DFT results

With r²SCAN, we obtain for Ba3SnO5 (space group I4/mcm, #140) an elastic constant C11 of 107 GPa, an elastic constant C12 of 32.3 GPa, an elastic constant C13 of 55.1 GPa, an elastic constant C33 of 121 GPa, an elastic constant C44 of 45.6 GPa and an elastic constant C66 of 27.7 GPa.